Calculated properties

Crystal, Symmetry, Method, Result
Nd2Bi3SbO8I2, I4mm, SevenNet-0 (machine-learned potential), cell volume 620.2 Å³; number of atoms in the cell 32
Zn2Al3, No. 12, PBEsol, unit cell volume 155.4 Å³; number of atoms in the cell 10
Y4ZrNbZn6, No. 12, r2SCAN, unit cell volume 491.9 Å³; number of formula units Z 2
zirconium monotelluride (ZrTe), No. 187, rMS-RPBEl, unit cell volume 47.74 Å³; number of formula units Z 1
SrCaFeBiO6, No. 216, PBEsol, cell volume V (40 atoms) 524.3 Å³
Mg3LaY2Ag3, No. 38, PBEsol, cell volume V 423.6 Å³; number of formula units Z 2
Fe6Ti4O15, No. 2, r²SCAN+U, volume of the conventional unit cell (Z = 2) 526.5 Å³
Ca2Ta2O6F, No. 227, r2SCAN, unit cell volume (Z = 8) 1104 Å³
HfGeSi, No. 63, r2SCAN, unit cell volume (Z = 4) 203.8 Å³
NiO, Fm-3m, r²SCAN+rVV10, unit-cell volume 71.44 Å³; number of atoms in the cell 8
BeInAlTeSe3, No. 1, r2SCAN, unit cell volume (Z = 1) 181.9 Å³; volume per atom 25.99 Å³
Cd4S2SeTe, No. 160, r2SCAN, "unit cell volume (hexagonal axes, 24 atoms) 684.5 Å³"
Tl3SbTe3, No. 160, PBE, "volume of the unit cell (hexagonal axes, Z = 3) 795.1 Å³"
MoCrNi6, No. 123, r2SCAN, volume of the unit cell (Z = 1) 90.24 Å³
Hf3AlC, Cmcm, r2SCAN, cell volume (Z = 4) 345.8 Å³
Zr3CoGe2, No. 62, r2SCAN, unit cell volume 439.8 Å³; number of atoms in the cell 24; volume per atom 18.32 Å³
KInS2, R-3m, r2SCAN, volume of the unit cell (hexagonal axes) 288.0 Å³; number of atoms in the cell 12; volume per atom 24.00 Å³
Mn4Pd3Ni, No. 139, r2SCAN, unit-cell volume (16 atoms) 230.9 Å³
Hf3Tl2B4, P-6m2, r2SCAN, unit cell volume (Z = 1) 130.3 Å³; volume per atom 14.48 Å³
NbCuZn, No. 63, HSE06, cell volume V (12 atoms) 175.4 Å³
K2Mn2V9O17, No. 1, r²SCAN+U, unit cell volume (Z = 1) 370.2 Å³
ScHfIrCu, No. 216, r²SCAN+D3(BJ), volume of the unit cell 266.9 Å³; number of atoms in the cell 16
SrPdF6, No. 225, PET-MAD-S 1.6 (machine-learned potential), unit cell volume (32 atoms) 639.6 Å³
CaC2-type barium acetylide, -, HSEsol, unit cell volume 133.9 Å³; number of atoms in the cell 6
RbBeAs, No. 12, r²SCAN+rVV10, cell volume V (Z = 4) 312.0 Å³
Na(NH3)NH2, No. 31, r2SCAN, cell volume V 144.3 Å³; number of atoms in the cell 16; volume per atom 9.020 Å³
Ba6Mg15Mn8, No. 225, PBE, unit-cell volume (Z = 4) 3125 Å³
Ho6MgFeNi8Sb8, No. 216, r2SCAN, volume of the conventional unit cell 1932 Å³; number of atoms in the cell 96
KScZr2O6, No. 44, r2SCAN, cell volume V (20 atoms) 259.3 Å³
HfPtSe2Te2, No. 10, MACE-MPA-0 (machine-learned potential), unit cell volume 166.2 Å³; number of formula units Z 1; volume per atom 27.70 Å³
Hf5Ta, P-62m, r²SCAN+rVV10, unit cell volume 128.2 Å³; number of formula units Z 1; volume per atom 21.36 Å³
Sn3Br4F8, P21/c, rev-vdW-DF2, cell volume 713.4 Å³; number of formula units Z 2